formula; space group; functional; result
AlAu3; No. 12; DFT-r2SCAN; "energy above hull 38 meV/atom; cohesive energy 3.68 eV/atom; states at Fermi level 0.25 per eV per atom; unenhanced Sommerfeld coefficient 2.40 mJ/(mol K²); density 15.15 g/cm³; formation energy with spin-orbit coupling -0.227 eV/atom"
Al8Sr3; No. 71; DFT-r2SCAN; "energy above hull 19 meV/atom; cohesive energy 3.36 eV/atom; states at Fermi level 0.41 per eV per atom; unenhanced Sommerfeld coefficient 10.8 mJ/(mol K²); density 2.90 g/cm³"
Cu6Pt5Ni; No. 71; DFT-r2SCAN; "energy above hull 48 meV/atom; cohesive energy 4.82 eV/atom; states at Fermi level 0.65 per eV per atom; unenhanced Sommerfeld coefficient 18.2 mJ/(mol K²); density 14.89 g/cm³; formation energy with spin-orbit coupling -0.108 eV/atom"
Sc2PtAl3; R-3m; DFT-r2SCAN; "energy above hull 18 meV/atom; cohesive energy 4.96 eV/atom; states at Fermi level 0.66 per eV per atom; unenhanced Sommerfeld coefficient 9.30 mJ/(mol K²); density 5.86 g/cm³; formation energy with spin-orbit coupling -0.872 eV/atom"
InMoNb14; No. 123; DFT-r2SCAN; "energy above hull 20 meV/atom; cohesive energy 6.15 eV/atom; states at Fermi level 1.14 per eV per atom; unenhanced Sommerfeld coefficient 43.0 mJ/(mol K²); density 8.68 g/cm³"
Ir3Ca2Si; No. 166; DFT-r2SCAN; "energy above hull 59 meV/atom; cohesive energy 5.73 eV/atom; states at Fermi level 0.56 per eV per atom; unenhanced Sommerfeld coefficient 7.92 mJ/(mol K²); density 11.02 g/cm³; formation energy with spin-orbit coupling -0.679 eV/atom"
Sc5CN4; No. 87; DFT-r2SCAN; "energy above hull 100 meV/atom; cohesive energy 6.45 eV/atom; states at Fermi level 0.28 per eV per atom; unenhanced Sommerfeld coefficient 6.6 mJ/(mol K²); density 4.17 g/cm³"
Ir4MgLa2Si3; No. 115; DFT-r2SCAN; "energy above hull 35 meV/atom; cohesive energy 6.20 eV/atom; states at Fermi level 0.65 per eV per atom; unenhanced Sommerfeld coefficient 15.4 mJ/(mol K²); density 10.63 g/cm³; formation energy with spin-orbit coupling -0.981 eV/atom"
GaPd9V2; No. 123; DFT-r2SCAN; "energy above hull 3 meV/atom; cohesive energy 4.44 eV/atom; states at Fermi level 0.57 per eV per atom; unenhanced Sommerfeld coefficient 16.2 mJ/(mol K²); density 10.73 g/cm³"
PtRhNiTa; No. 119; DFT-r2SCAN; "energy above hull 31 meV/atom; cohesive energy 6.53 eV/atom; states at Fermi level 0.70 per eV per atom; unenhanced Sommerfeld coefficient 6.60 mJ/(mol K²); density 15.76 g/cm³; formation energy with spin-orbit coupling -0.603 eV/atom"
AlIr2Mg; No. 123; DFT-r2SCAN; "energy above hull 2 meV/atom; cohesive energy 5.66 eV/atom; states at Fermi level 0.23 per eV per atom; unenhanced Sommerfeld coefficient 2.16 mJ/(mol K²); density 12.91 g/cm³; formation energy with spin-orbit coupling -0.739 eV/atom"
PtNiSr2O6; No. 14; r²SCAN+U; "energy above hull 40 meV/atom; states at Fermi level 0.34 per eV per atom; unenhanced Sommerfeld coefficient 8.0 mJ/(mol K²); density 7.11 g/cm³; formation energy with spin-orbit coupling -1.821 eV/atom"
Al2FeMn; No. 139; DFT-r2SCAN; "energy above hull 0.0 meV/atom; cohesive energy 4.06 eV/atom; states at Fermi level 0.47 per eV per atom; unenhanced Sommerfeld coefficient 4.44 mJ/(mol K²); density 5.11 g/cm³"
Sc2NiRhAl4; Amm2; DFT-r2SCAN; "energy above hull 27 meV/atom; cohesive energy 4.84 eV/atom; states at Fermi level 0.57 per eV per atom; unenhanced Sommerfeld coefficient 10.80 mJ/(mol K²); density 4.55 g/cm³"
CaLa2Zn9; R-3m; DFT-r2SCAN; "energy above hull 77 meV/atom; cohesive energy 2.22 eV/atom; states at Fermi level 0.53 per eV per atom; unenhanced Sommerfeld coefficient 15.1 mJ/(mol K²); density 6.54 g/cm³"
GaCoY2; No. 11; DFT-r2SCAN; "energy above hull 113 meV/atom; cohesive energy 4.30 eV/atom; states at Fermi level 0.71 per eV per atom; unenhanced Sommerfeld coefficient 6.72 mJ/(mol K²); density 5.71 g/cm³"